{"formula": "orthorhombic YScPdAu", "sg": "No. 38", "xc": "DFT (r2SCAN)", "E_hull [meV per atom]": 52, "atomization energy per atom [eV/atom]": 4.80, "Fermi-level density of states [per eV per atom]": 0.60, "unrenormalized Sommerfeld coefficient γ0 [mJ/(mol K²)]": 5.64, "crystallographic density Dx [g/cc]": 8.54, "formation enthalpy with spin-orbit coupling [eV/atom]": -0.902}
{"formula": "tetragonal ordered LaGa0.5Al3.5", "sg": "No. 115", "xc": "DFT (r2SCAN)", "E_hull [meV per atom]": 33, "atomization energy per atom [eV/atom]": 3.98, "Fermi-level density of states [per eV per atom]": 0.46, "unrenormalized Sommerfeld coefficient γ0 [mJ/(mol K²)]": 5.45, "crystallographic density Dx [g/cc]": 4.21}
{"formula": "tetragonal Fe2Ni5Cu", "sg": "No. 139", "xc": "DFT (r2SCAN)", "E_hull [meV per atom]": 35, "atomization energy per atom [eV/atom]": 4.64, "Fermi-level density of states [per eV per atom]": 0.46, "unrenormalized Sommerfeld coefficient γ0 [mJ/(mol K²)]": 8.72, "crystallographic density Dx [g/cc]": 8.86}
{"formula": "hexagonal Sc2IrGa3", "sg": "No. 194", "xc": "DFT (r2SCAN)", "E_hull [meV per atom]": 24, "atomization energy per atom [eV/atom]": 4.78, "Fermi-level density of states [per eV per atom]": 0.16, "unrenormalized Sommerfeld coefficient γ0 [mJ/(mol K²)]": 2.22, "crystallographic density Dx [g/cc]": 8.20, "formation enthalpy with spin-orbit coupling [eV/atom]": -0.829}
{"formula": "orthorhombic LaNiZr2N4", "sg": "No. 63", "xc": "DFT (r2SCAN)", "E_hull [meV per atom]": 0.0, "atomization energy per atom [eV/atom]": 6.39, "Fermi-level density of states [per eV per atom]": 0.25, "unrenormalized Sommerfeld coefficient γ0 [mJ/(mol K²)]": 4.64, "crystallographic density Dx [g/cc]": 7.10}
{"formula": "monoclinic K2CePaS4", "sg": "No. 10", "xc": "r2SCAN+rVV10", "E_hull [meV per atom]": 53, "atomization energy per atom [eV/atom]": 5.09, "Fermi-level density of states [per eV per atom]": 0.41, "unrenormalized Sommerfeld coefficient γ0 [mJ/(mol K²)]": 7.68, "crystallographic density Dx [g/cc]": 4.43, "formation enthalpy with spin-orbit coupling [eV/atom]": -1.914}
{"formula": "orthorhombic Y3Ru2Ge7", "sg": "No. 65", "xc": "DFT (r2SCAN)", "E_hull [meV per atom]": 50, "atomization energy per atom [eV/atom]": 4.96, "Fermi-level density of states [per eV per atom]": 0.37, "unrenormalized Sommerfeld coefficient γ0 [mJ/(mol K²)]": 10.4, "crystallographic density Dx [g/cc]": 6.94}
{"formula": "tetragonal Zr21S8", "sg": "No. 87", "xc": "DFT (r2SCAN)", "E_hull [meV per atom]": 12, "atomization energy per atom [eV/atom]": 5.96, "Fermi-level density of states [per eV per atom]": 0.72, "unrenormalized Sommerfeld coefficient γ0 [mJ/(mol K²)]": 49.0, "crystallographic density Dx [g/cc]": 6.28}
{"formula": "hexagonal La6In2Ga", "sg": "No. 189", "xc": "DFT (r2SCAN)", "E_hull [meV per atom]": 8, "atomization energy per atom [eV/atom]": 3.96, "Fermi-level density of states [per eV per atom]": 0.79, "unrenormalized Sommerfeld coefficient γ0 [mJ/(mol K²)]": 16.74, "crystallographic density Dx [g/cc]": 6.27}
{"formula": "Ag2ZnGa3", "sg": "Pmm2", "xc": "DFT (r2SCAN)", "E_hull [meV per atom]": 138, "atomization energy per atom [eV/atom]": 2.51, "Fermi-level density of states [per eV per atom]": 0.30, "unrenormalized Sommerfeld coefficient γ0 [mJ/(mol K²)]": 4.26, "crystallographic density Dx [g/cc]": 7.80}
{"formula": "EuCrO3", "sg": "Pnma", "xc": "r2SCAN+U", "E_hull [meV per atom]": 0.0, "Fermi-level density of states [per eV per atom]": 0.41, "unrenormalized Sommerfeld coefficient γ0 [mJ/(mol K²)]": 4.80, "crystallographic density Dx [g/cc]": 7.47, "measured": "density 7.604 g/cm³ (perovskite, from unit-cell volume)"}
{"formula": "tetragonal VFePt14", "sg": "No. 123", "xc": "DFT (r2SCAN)", "E_hull [meV per atom]": 25, "atomization energy per atom [eV/atom]": 5.78, "Fermi-level density of states [per eV per atom]": 1.06, "unrenormalized Sommerfeld coefficient γ0 [mJ/(mol K²)]": 39.8, "crystallographic density Dx [g/cc]": 19.66, "formation enthalpy with spin-orbit coupling [eV/atom]": -0.213}
{"formula": "rocksalt thorium monocarbide (ThC)", "xc": "DFT (r2SCAN)", "E_hull [meV per atom]": 0.0, "atomization energy per atom [eV/atom]": 7.19, "Fermi-level density of states [per eV per atom]": 0.40, "unrenormalized Sommerfeld coefficient γ0 [mJ/(mol K²)]": 1.86, "crystallographic density Dx [g/cc]": 10.51, "formation enthalpy with spin-orbit coupling [eV/atom]": -0.438, "measured": "cohesive energy 1435 kJ/mol (heats of formation), Sommerfeld coefficient 2.92 mJ/(mol K²), density 10.64 g/cm³ (X-ray density), formation enthalpy -125.6 kJ/mol (298 K)"}
{"formula": "tetragonal Y2Ni4CuSb3", "sg": "No. 115", "xc": "DFT (r2SCAN)", "E_hull [meV per atom]": 50, "atomization energy per atom [eV/atom]": 4.43, "Fermi-level density of states [per eV per atom]": 0.51, "unrenormalized Sommerfeld coefficient γ0 [mJ/(mol K²)]": 12.1, "crystallographic density Dx [g/cc]": 7.82, "formation enthalpy with spin-orbit coupling [eV/atom]": -0.593}
{"formula": "orthorhombic YZrRh", "sg": "No. 59", "xc": "DFT (r2SCAN)", "E_hull [meV per atom]": 85, "atomization energy per atom [eV/atom]": 5.66, "Fermi-level density of states [per eV per atom]": 0.74, "unrenormalized Sommerfeld coefficient γ0 [mJ/(mol K²)]": 5.25, "crystallographic density Dx [g/cc]": 7.01}
{"formula": "tetragonal Mg4Pd5Au", "sg": "No. 123", "xc": "DFT (r2SCAN)", "E_hull [meV per atom]": 39, "atomization energy per atom [eV/atom]": 3.70, "Fermi-level density of states [per eV per atom]": 0.29, "unrenormalized Sommerfeld coefficient γ0 [mJ/(mol K²)]": 6.8, "crystallographic density Dx [g/cc]": 8.69, "formation enthalpy with spin-orbit coupling [eV/atom]": -0.616}
{"formula": "monoclinic FrAgTl", "sg": "No. 11", "xc": "DFT (r2SCAN)", "E_hull [meV per atom]": 66, "Fermi-level density of states [per eV per atom]": 0.40, "unrenormalized Sommerfeld coefficient γ0 [mJ/(mol K²)]": 2.79, "crystallographic density Dx [g/cc]": 7.38, "formation enthalpy with spin-orbit coupling [eV/atom]": -0.062}
{"formula": "hexagonal Mg14ZrAl", "sg": "No. 187", "xc": "DFT (r2SCAN)", "E_hull [meV per atom]": 89, "atomization energy per atom [eV/atom]": 2.06, "Fermi-level density of states [per eV per atom]": 0.37, "unrenormalized Sommerfeld coefficient γ0 [mJ/(mol K²)]": 13.8, "crystallographic density Dx [g/cc]": 2.16}
{"formula": "trigonal CrRhAsO6", "sg": "No. 163", "xc": "r2SCAN+U", "E_hull [meV per atom]": 91, "Fermi-level density of states [per eV per atom]": 0.39, "unrenormalized Sommerfeld coefficient γ0 [mJ/(mol K²)]": 8.28, "crystallographic density Dx [g/cc]": 6.24}
{"formula": "Au4Zn3Al", "sg": "I4/mmm", "xc": "DFT (r2SCAN)", "E_hull [meV per atom]": 30, "atomization energy per atom [eV/atom]": 2.96, "Fermi-level density of states [per eV per atom]": 0.21, "unrenormalized Sommerfeld coefficient γ0 [mJ/(mol K²)]": 4.00, "crystallographic density Dx [g/cc]": 13.37, "formation enthalpy with spin-orbit coupling [eV/atom]": -0.260}
{"formula": "monoclinic Y2PdAg", "sg": "No. 11", "xc": "DFT (r2SCAN)", "E_hull [meV per atom]": 7, "atomization energy per atom [eV/atom]": 4.42, "Fermi-level density of states [per eV per atom]": 0.54, "unrenormalized Sommerfeld coefficient γ0 [mJ/(mol K²)]": 5.08, "crystallographic density Dx [g/cc]": 6.94}
{"formula": "monoclinic MgNiSn3", "sg": "No. 12", "xc": "DFT (r2SCAN)", "E_hull [meV per atom]": 144, "atomization energy per atom [eV/atom]": 3.25, "Fermi-level density of states [per eV per atom]": 0.37, "unrenormalized Sommerfeld coefficient γ0 [mJ/(mol K²)]": 4.40, "crystallographic density Dx [g/cc]": 6.56, "formation enthalpy with spin-orbit coupling [eV/atom]": -0.018}
{"formula": "monoclinic Sr2Ru2Si2B", "sg": "No. 12", "xc": "DFT (r2SCAN)", "E_hull [meV per atom]": 56, "atomization energy per atom [eV/atom]": 5.12, "Fermi-level density of states [per eV per atom]": 0.41, "unrenormalized Sommerfeld coefficient γ0 [mJ/(mol K²)]": 6.72, "crystallographic density Dx [g/cc]": 5.16}
{"formula": "rhombohedral La2BiSe", "sg": "No. 166", "xc": "r2SCAN+rVV10", "E_hull [meV per atom]": 22, "atomization energy per atom [eV/atom]": 5.19, "Fermi-level density of states [per eV per atom]": 0.48, "unrenormalized Sommerfeld coefficient γ0 [mJ/(mol K²)]": 4.52, "crystallographic density Dx [g/cc]": 7.32, "formation enthalpy with spin-orbit coupling [eV/atom]": -1.761}